First-principles data

According to BEEF-vdW, rock-salt thorium monocarbide (space group Fm-3m) has a cell volume of 153.9 Å³ and a number of atoms in the cell of 8.
At the PET-OMAD-S (machine-learned potential) level, K5AuP2 (space group P63/mmc) shows a conventional cell volume of 506.2 Å³ and a number of formula units Z of 2.
At the PET-MAD-S 1.6 (machine-learned potential) level, Mo2CSi (space group Pmm2) shows a unit-cell volume (Z = 1) of 51.36 Å³.
According to DFT-r2SCAN, RuRhGeAs3 (space group Pm) has a volume of the unit cell of 101.5 Å³ and a number of formula units Z of 1.